Computed values

We ran DFT-r2SCAN on CsF₃ (Pnnm) and found that its conventional cell volume is 201.3 Å³ and its number of formula units Z is 2. When C₂H₄Cl₂HgN₄ (P2₁/c) is calculated with r2SCAN+rVV10, the cell volume V (Z = 4) is 701.5 Å³. When CdBe4Te5 (Pmn21) is calculated with r2SCAN+rVV10, the volume of the unit cell (20 atoms) is 489.4 Å³. When SbNbC2 (P63mc) is calculated with PET-MAD-S 1.6 (machine-learned potential) (remark: doubtful: it relaxed to a cell whose proportions differ from the given one's by over 8%), the unit-cell volume is 146.2 Å³, the number of atoms in the cell is 8 and the volume per atom is 18.27 Å³. We ran PET-MAD-S 1.6+D3(BJ) (machine-learned potential) on Li₄NI (P4/nmm) and found that its unit cell volume is 237.0 Å³ and its number of atoms in the cell is 12. We ran PBEsol+D3(BJ) on Ga₂In₂PAs₃ (P3m1) and found that its unit cell volume is 193.2 Å³, its number of formula units Z is 1 and its volume per atom is 24.14 Å³. When Fe₄DyLu (F4̄3m) is calculated with DFT-PBEsol, the cell volume (24 atoms) is 347.5 Å³ and the volume per atom is 14.48 Å³. We ran DFT-r2SCAN on KBrO₃ (P2₁3) and found that its unit cell volume is 379.4 Å³ and its number of atoms in the cell is 20. When W₂Ta₃N₅ (Amm2) is calculated with DFT-PBEsol, the unit cell volume (Z = 2) is 208.4 Å³ and the volume per atom is 10.42 Å³. When SnIn₂Co (P4₂/mnm) is calculated with DFT-r2SCAN, the cell volume V (Z = 4) is 339.8 Å³. When MgBeTe2 (I-42d) is calculated with r2SCAN+rVV10, the unit-cell volume (16 atoms) is 438.9 Å³. We ran PET-OMat-S (machine-learned potential) on ReW₃V₄Zr₄ (C2/m) and found that its conventional cell volume is 420.7 Å³ and its number of formula units Z is 2. When CrMgRb₂Cl₆ (I4/mmm) is calculated with r2SCAN+U+rVV10, the unit cell volume is 498.6 Å³ and the number of formula units Z is 2. We ran DFT-PBEsol on LiBeAs (P63mc) and found that its unit cell volume is 79.93 Å³, its number of atoms in the cell is 6 and its volume per atom is 13.32 Å³. When NiAuS₂ (P2/c) is calculated with DFT-PBEsol, the volume of the conventional unit cell is 131.2 Å³ and the number of formula units Z is 2. When CaSiAs₂S₆ (P1) is calculated with DFT-r2SCAN, the cell volume is 2046 Å³ and the number of atoms in the cell is 80. We ran rVV10 on SiSSe (Ima2) and found that its unit cell volume is 318.1 Å³, its number of atoms in the cell is 12 and its volume per atom is 26.51 Å³. We ran rev-vdW-DF2 on WPdSe₄ (P2/m) and found that its unit cell volume is 127.4 Å³, its number of formula units Z is 1 and its volume per atom is 21.23 Å³. We ran DFT-PBEsol on In₂AsSe (P4/mmm) and found that its unit cell volume is 92.92 Å³ and its number of formula units Z is 1. When 3C-SiC (F-43m) is calculated with MS2, the volume of the conventional unit cell (8 atoms) is 82.42 Å³. When PbHf₂C MAX phase is calculated with DFT-PBEsol, the unit cell volume (Z = 2) is 140.5 Å³. We ran PET-MAD-S 1.6 (machine-learned potential) on AgKRbP (P2₁/m) and found that its unit cell volume (Z = 2) is 236.7 Å³. We ran DFT-PBEsol on MgAu₂Ce (Fm3̄m) and found that its cell volume is 339.4 Å³, its number of formula units Z is 4 and its volume per atom is 21.21 Å³. We ran DFT-r2SCAN on FeVNb (Imma) and found that its unit cell volume is 170.8 Å³, its number of atoms in the cell is 12 and its volume per atom is 14.23 Å³.